[r2SCAN] (110)-oriented monoclinic ordered NaIn0.5Al0.5Sn2 surface (P2_1): surface formation energy = 0.51 J/m^2
[r2SCAN] (100)-oriented triclinic ordered CsGaTe0.5Se1.5 surface (P1): surface formation energy = 0.13 J/m^2
[r2SCAN] Nb3Bi2 (R-3m), (0001) surface: surface formation energy = 0.51 J/m^2
[r2SCAN] Li2SnS3 (C2/c), (101) surface, ending in Li2SnS3 over Li2SnS3: surface formation energy = 0.35 J/m^2
[r²SCAN+rVV10] (111)-oriented orthorhombic Ca1 I4 Na2 surface (Cmmm): surface formation energy = 0.29 J/m^2
[r2SCAN] (100)-oriented tetragonal Ge1 La1 N1 Pd1 surface (P4/nmm), thickness t = 7.9 Å: surface formation energy = 1.07 J/m^2
[r2SCAN] (112)-oriented tetragonal Al2 Co1 Fe1 surface (I4/mmm), top layer Al2 Co1 Fe1, then Al2 Co1 Fe1: surface formation energy = 2.13 J/m^2
[r²SCAN+U] (100)-oriented orthorhombic In1 Mo1 O4 surface (Cmmm), top layer O, then InMoO2: surface formation energy = 1.67 J/m^2
[r²SCAN+rVV10] InGa7N8 (Cm), (023) surface: surface formation energy = 2.04 J/m^2
[r2SCAN] (023)-oriented orthorhombic Hf2 Mg1 O5 surface (Cmcm): surface formation energy = 1.18 J/m^2
[r2SCAN] (011)-oriented orthorhombic Ir2 Ti1 surface (Immm): surface formation energy = 2.07 J/m^2
[r2SCAN] TiNbWAl (F-43m), (110) surface, 6.7 Å film: surface formation energy = 2.35 J/m^2
[r2SCAN] TlBa2NbO6 (I4/m), (123) surface (remark: may be polar): surface formation energy = 1.11 J/m^2
[r2SCAN] NaGdAg3Ir3(SO4)8 (C2), (201) surface (remark: may be polar): surface formation energy = 0.56 J/m^2
[r²SCAN+rVV10] (100)-oriented tetragonal Co1 Ti2 surface (I4/mcm), thickness t = 8.7 Å: surface formation energy = 2.59 J/m^2
[r2SCAN] (111)-oriented cubic Ba2 Co1 H6 surface (Fm-3m): surface formation energy = 0.45 J/m^2